formula	symmetry	case	method	remark	ω_max(Γ) [cm^-1]
EuCuSeF	P4/nmm, tetragonal	-	r2SCAN	without LO-TO splitting	299
InSc3N2As2	P3m1, trigonal	-	r2SCAN	without LO-TO splitting	611
BaO3	Aea2	-	r2SCAN	without LO-TO splitting	916
Ba2RuF8	C2/m	-	r2SCAN	without LO-TO splitting	628
Mg3GeTe4	I-42m, tetragonal	-	r2SCAN+rVV10	without LO-TO splitting	259
Mg2Pd	I4/mcm	-	BEEF-vdW	without LO-TO splitting	269
CrPSe4	C2/m, monoclinic	-	r2SCAN+rVV10	without LO-TO splitting	456
C4H4O4	Pc, monoclinic	-	r2SCAN+rVV10	without LO-TO splitting	3171
yttrium scandium gallium nitride Y2ScGaN4	C2/m, monoclinic	on the lattice of Y2ScInN4	PBEsol	without LO-TO splitting	555
thallium barium uranium sulfide TlBa3US6	R-3c, rhombohedral	-	r2SCAN+rVV10	without LO-TO splitting	335
copper hafnium phosphide Cu2HfP2	P-3m1, trigonal	-	r2SCAN	without LO-TO splitting	360
GeAs2S2Te2	Imm2, orthorhombic	-	PET-OMAD-S (machine-learned potential)	without LO-TO splitting	326
Ga3AsN2	Cmc2_1, orthorhombic	-	PBEsol	without LO-TO splitting	597
Ni3(BO3)2	Pnnm	-	r2SCAN+U	without LO-TO splitting	1277
CsHoZnTe3	Cmcm	-	r2SCAN+rVV10	without LO-TO splitting	190
BAl2N3	Cmc2_1, orthorhombic	-	PET-OMAD-S (machine-learned potential)	without LO-TO splitting	900